Calculated properties

DFT (r2SCAN) predicts that PbGe (space group No. 164) has a unit-cell volume of 255.0 Å³ and a number of formula units Z of 4.
DFT (PBEsol) predicts that Na4Br3Cl (space group No. 221) has a unit cell volume of 199.6 Å³ and a number of formula units Z of 1.
HSE12s gives Al8Rh2NiCoIr2 (space group No. 44) a cell volume V (28 atoms) of 391.5 Å³.
DFT (PBEsol) gives TiNbSe4 (space group No. 65) a cell volume V (Z = 2) of 267.7 Å³.
DFT (PBEsol) predicts that Ga2CaS4 (space group No. 66) has a conventional cell volume of 597.6 Å³ and a number of atoms in the cell of 28.
DFT (r2SCAN) predicts that Al3Pt4Sc2 (space group No. 64) has a cell volume V (36 atoms) of 594.4 Å³.
rev-vdW-DF2 gives PbTiCSn (space group No. 156) a volume of the conventional unit cell (Z = 3) of 256.0 Å³ and a volume per atom of 21.33 Å³.
rVV10 gives GeSi10C (space group No. 156) a unit cell volume of 231.9 Å³ and a number of atoms in the cell of 12.
PET-OMat-S (machine-learned potential) predicts that RuAg (space group No. 123) has a cell volume V of 31.52 Å³ and a number of formula units Z of 1.
DFT (LDA) gives AgBiSeS (space group No. 156) a conventional cell volume (12 atoms) of 297.2 Å³ and a volume per atom of 24.77 Å³.
MACE-MPA-0+D3(BJ) (machine-learned potential) predicts that LuAlO3 (space group R32) has a cell volume (hexagonal axes, 30 atoms) of 327.6 Å³.
hybrid DFT (HSE06) predicts that Be3MnSe4 (space group No. 215) (remark: not the ground state) has a unit cell volume of 153.3 Å³, a number of atoms in the cell of 8 and a volume per atom of 19.16 Å³.
r2SCAN0 predicts that Be4Si2O9H2 (space group No. 36) has a unit cell volume (Z = 4) of 597.0 Å³ and a volume per atom of 8.780 Å³.
DFT (r2SCAN) gives Sn2Y4Se5 (space group No. 71) a volume of the unit cell (66 atoms) of 1791 Å³.
revPBE gives Pb3Sc5 (space group No. 193) a cell volume V of 402.6 Å³, a number of formula units Z of 2 and a volume per atom of 25.16 Å³.
DFT (r2SCAN) predicts that Fe2ZrSi2 (space group No. 139) has a unit cell volume (10 atoms) of 142.7 Å³.
DFT (PBEsol) gives Cu3MgBa2Sb4 (space group No. 115) a unit-cell volume (10 atoms) of 241.2 Å³.
DFT (r2SCAN) predicts that Fe2Ba3O6 (space group No. 14) has a cell volume V (22 atoms) of 412.9 Å³.
rVV10 gives C26H16Se2 (space group No. 13) a unit-cell volume of 935.4 Å³ and a number of formula units Z of 2.
optB88-vdW predicts that HgPb3Se3Te (space group No. 160) has a unit cell volume (hexagonal axes) of 729.2 Å³ and a number of formula units Z of 3.
DFT (LDA) gives InCoAgPd3 (space group No. 156) a unit cell volume (Z = 1) of 88.52 Å³ and a volume per atom of 14.75 Å³.
DFT (r2SCAN) predicts that Rb3InO3 (space group P21/c) has a conventional cell volume (Z = 4) of 622.7 Å³.
DFT (r2SCAN) predicts that Na5HBr3F (space group No. 8) has a volume of the unit cell (20 atoms) of 429.9 Å³ and a volume per atom of 21.49 Å³.
PBE+D3(BJ) gives NbSn3S8 (space group P-3m1) a unit cell volume of 263.2 Å³ and a number of formula units Z of 1.